In4N3P (space group Pm, no. 6) by r²SCAN -> frequency of the lowest Γ-point optical mode (negative values denote imaginary frequencies) 62.91 1/cm